| Crystal | Functional | Remark | Result |
|---|---|---|---|
| Se-Ge-As glass (40 at.% Ge and 17 at.% As, balance Se) | r2SCAN+rVV10 | a learned potential made the glass | average BEC of As -0.27 e; average BEC of Ge 1.97 e; average BEC of Se -1.76 e |
| glassy SiZnAlOx (Si:Zn:Al = 63:25:12) | r2SCAN+rVV10 | a learned potential made the glass | average BEC of Al 2.67 e; average BEC of O -1.67 e; average BEC of Si 3.16 e; average BEC of Zn 2.01 e |
| Se-Ge-Te glass (32 at.% Ge and 29 at.% Te, balance Se) | r2SCAN+rVV10 | a learned potential made the glass | average BEC of Ge 2.29 e; average BEC of Se -1.54 e; average BEC of Te -0.49 e |
| Se-Ge-Te-Sb glass (30 at.% Ge, 27 at.% Te and 8 at.% Sb, balance Se) | r2SCAN+rVV10 | a learned potential made the glass | average BEC of Ge 2.28 e; average BEC of Sb 2.93 e; average BEC of Se -1.69 e; average BEC of Te -1.11 e |